hercynite (Al2FeO4) by the RPA on formation and cohesion (on r2SCAN's orbitals) => random-phase-approximation (RPA) formation energy -2.84 eV per atom, atomisation energy per atom within the random phase approximation (RPA) 5.77 eV per atom [observed: formation enthalpy -2.9116 eV/atom (hercynite, 298 K)]
Ruddlesden–Popper Sr3Ti2O7 (I4/mmm) by the RPA on formation and cohesion (on r2SCAN's orbitals) (remark: from hcp Ti) => random-phase-approximation (RPA) formation energy -3.36 eV per atom